HSE06 + SOC predicts that Ge/Si0.6875Ge0.3125 on Si0.375Ge0.625(110) has a CBM of Si0.6875Ge0.3125 relative to Ge of -0.231 eV, a VBM of Ge relative to Si0.6875Ge0.3125 of 0.593 eV, a calculated band gap of Ge of 0.602 eV and a calculated band gap of Si0.6875Ge0.3125 of 0.964 eV.